DFT results

Within PBEsol, Co<sub>2</sub>NiPtCu<sub>6</sub> (No. 6) is found to have a mean separation ⟨d⟩ between cobalt and its 12 closest neighbors of 2.515 Å.